First-principles data

formula, space group, system, functional, remark, result, measured
Cs5AuS2Se, P4/mmm, -, DFT (PBEsol), -, hole mass (harmonic mean over directions) 1.236 m_e; highest zone-centre vibration of the computed cell 370.8 cm⁻¹, -
FrFe2Cl7, "P-1, triclinic", -, r²SCAN+U, -, density 3.25 g/cm³; energy above competing phases 23 meV/atom, -
Cu2HgGeSeS3 (110) surface, "Cm, monoclinic", "half a plane of Hg termination above S, from the bulk band edges", HSE06 hybrid DFT, -, surface electron affinity 4.64 eV, -
YRh3Si2, Imma, -, r2SCAN meta-GGA, -, reflectance (450 nm) 43 %; reflectance (550 nm) 54 %; reflectance (633 nm) 53 %; reflectance (650 nm) 53 %, -
Ni6RhZn, "P4/mmm, tetragonal", -, r2SCAN meta-GGA, -, absorption of a small sphere in water (400 to 700 nm) 13 μm²/μm³; absorption of a small sphere in water (700 to 1350 nm) 3.1 μm²/μm³, -
C2/m NbSb2(001) on Cc Cu2GeS3(010), -, -, r²SCAN+rVV10, this method failed a lab check: work of separation, work of separation 2.34 J/m², -
ordered Hg0.5Cd0.5Te (112) surface, "P-4m2, tetragonal", "HgCdTe2 termination above HgCdTe2, from the bulk band edges", r²SCAN+rVV10, -, surface electron affinity 4.92 eV, -
a-(TiO2)0.785(Nb2O5)0.105(ZnO)0.11, -, -, r²SCAN with HSE06's shift, a learned potential made the glass, theoretical Tauc gap 4.079 eV; refractive index at 633 nm 2.344, -
Ti3GeO8, "C222, orthorhombic", -, r2SCAN meta-GGA, -, "electrons per atom (filled shells, O 2p) 4.9; band centre from the valence band top (filled shells, O 2p) -2.40 eV", -
TiN(001) on top of BeAl2O4(100), -, -, r²SCAN+rVV10, -, spacing 2.06 Å, -
Ti2VSSe5, "P3m1, trigonal", -, TM, -, density of states within about 0.2 eV of the Fermi level 0.382 states/eV per atom; spin polarisation near the Fermi level 47.78 %; largest spin moment on one atom 1.210 μB, -
RbMnP2O7, "P21/c, monoclinic", -, r²SCAN+U, -, energy above hull 0.0 meV/atom; density 3.46 g/cm³, -
Ca3Fe2Ge4, "C2/m, monoclinic", -, r2SCAN meta-GGA, -, nearest neighbours (Fe–Ge) 2.39 Å; nearest neighbours (Ca–Ge) 3.04 Å, -
La4W3N10, "I4/mmm, tetragonal", -, r2SCAN meta-GGA, -, states at Fermi level with spin-orbit coupling 0.18 per eV per atom; cohesive energy with spin-orbit coupling 6.29 eV/atom, -
ZnNiHfO4, "Imma, orthorhombic", -, HSE06 hybrid DFT, -, sizes of the largest moments within atomic spheres (Ni) 1.71 μB, -
Ba2CuUO6, "I4/m, tetragonal", -, r2SCAN meta-GGA, -, mean on site force constant (Ba) 83 N/m; mean on site force constant (Cu) 174 N/m; mean on site force constant (U) 674 N/m; mean on site force constant (O) 140 N/m, -
P63/mmc InSe(0001) on I4/mmm Ba2PbO4(112), -, -, r²SCAN+rVV10, -, work of separation 0.27 J/m²; shortest distance across 2.93 Å; interface dipole 0.35 eV, -
Cd2TeSe, P3m1, -, r²SCAN with spin–orbit coupling, "The undoped crystal's own electrons and holes change the coefficient by 10 μV/K or more up to 10¹⁸ per cm³ at 600 K and up to 10¹⁹ at 900 K, and the second set's often at heavier doping and lower temperature too. Those values, of which some even have their sign reversed, hang on the gap, and on giving electrons and holes the same relaxation time. r2SCAN usually makes a gap too narrow. HSE06 gives these bands a gap of 0.78 eV", undoped conductivity over relaxation time (300 K) 0.00018 ×10¹⁸ per Ω m s; undoped conductivity over relaxation time (600 K) 0.036 ×10¹⁸ per Ω m s; undoped conductivity over relaxation time (900 K) 0.27 ×10¹⁸ per Ω m s, -
"cubic CdSe(110) covered by Mo3B2(110), coincidence cell 2", -, -, r²SCAN+rVV10, this method failed a lab check: work of separation, work of separation 2.28 J/m², -
strontium carbonate, "P21/m, monoclinic", -, HSE06 hybrid DFT, -, lattice constant a 4.296 Å; lattice constant b 5.103 Å; lattice constant c 6.553 Å; density 3.611 g/cm³; mean distance to the nearest neighbour 1.531 Å; β of the conventional cell 109.1 °, SrCO3 (Pnma): density 3.7 g/cm³ (288 to 298 K)
MnV2B4, "Immm, orthorhombic", -, DFT (PBEsol), without LO-TO splitting, highest zone-center phonon 969 cm⁻¹, -
FeV2O6, "P1, triclinic", -, r²SCAN+U, -, distance to the next valence band of its spin 1.27 eV, -
copper dialuminide, "Pnma, orthorhombic", -, r2SCAN meta-GGA, -, "electrons per atom (filled shells, Cu 3d) 9.7; band centre from the Fermi level (filled shells, Cu 3d) -4.36 eV; electrons per atom (filled shells, Al 3p) 2.3; band centre from the Fermi level (filled shells, Al 3p) -4.34 eV", -
NaAu2AlF6, "R-3, rhombohedral", -, PET-MAD-S 1.6+D3(BJ) (machine-learned potential), -, lowest optical phonon at the zone centre (negative if imaginary) -38.94 cm⁻¹, -
YIn4, "P21/m, monoclinic", -, MACE-MPA-0 (machine-learned potential), -, formation energy -0.28 eV per atom, -
Cd3HgSb4As4, "R3m, rhombohedral", -, DFT (PBEsol), -, volume 24.4 Å³ per atom, -
V2SiO5, Fddd, -, PBEsol+U, -, strongest infrared line 909 cm-1; strongest infrared line's intensity 1571 km/mol; total infrared intensity 7990 km/mol; highest polar longitudinal frequency 1027 cm-1, -
GdV6Sn6, "P6/mmm, hexagonal", -, r2SCAN meta-GGA, -, elastic constant (C11) 175 GPa; elastic constant (C12) 30.8 GPa; elastic constant (C13) 40.5 GPa; elastic constant (C33) 243 GPa; elastic constant (C44) 78.3 GPa, -
W2IrNi, P4/mmm, -, HSE06 hybrid DFT, -, lowest optical phonon at the zone centre (negative if imaginary) 122.8 cm⁻¹, -
BaNiCr2O8, "R-3, rhombohedral", -, r²SCAN+U, -, effective density of valence states at 300 K 6.5e+20 per cm³; distance to the next valence band of its spin 0.04 eV; distance to the valence top of the other spin 0.39 eV, -
InSbO3, "R3m, rhombohedral", -, DFT (PBEsol), -, formation energy -1.46 eV per atom, -
Y2Nb3FeGe4, "C222, orthorhombic", same cell size and shape as Y2TaNb3Ge4, r2SCAN meta-GGA, -, theoretical band gap 0.00 eV, -